First-principles data

formula; space group; functional; refractive index at 589 nm with excitons
scandium lead tin oxide (Sc2PbSnO6); R3; HSE06+BSE; 2.334
ordered Ba0.5Ca0.5I2; Cmmm; HSE06+BSE; 2.089
rubidium sodium lithium selenide (Rb2NaLiSe2); P-4m2; G0W0+BSE; 2.093
strontium magnesium telluride (SrMgTe2); R-3m; HSE06+BSE; 3.069